Computed values

We ran optB86b-vdW on Zr5Zn (space group P-62m, no. 189) and found that its volume of the conventional unit cell (Z = 1) is 128.1 Å³ and its volume per atom is 21.34 Å³.
We ran AM05 on MgSiN2 (space group R3m) and found that its volume of the conventional unit cell (hexagonal axes, 12 atoms) is 131.9 Å³ and its volume per atom is 10.99 Å³.
We ran r2SCAN on CrB-type strontium monosilicide (space group Cmcm, no. 63) and found that its volume of the conventional unit cell (Z = 4) is 221.4 Å³ and its volume per atom is 27.68 Å³.
We ran PBEsol on Pb2HgSnS4 (space group Pmm2, no. 25) and found that its volume of the conventional unit cell (8 atoms) is 190.1 Å³.
When Cd2SnSiBi4 (space group I-4, no. 82) is calculated with PBEsol, the volume of the conventional unit cell is 563.3 Å³ and the number of formula units Z is 2.
We ran PBEsol on AlN (space group F-43m) and found that its volume of the conventional unit cell (8 atoms) is 83.82 Å³.
We ran r2SCAN on Mn2Ru2Al (space group I4/mmm, no. 139) and found that its volume of the conventional unit cell is 134.9 Å³ and its number of atoms in the cell is 10.
We ran rigid-ion Morse (force field) on zirconium germanate (ZrGeO4) (space group P-4m2, no. 115) and found that its volume of the conventional unit cell (6 atoms) is 65.36 Å³.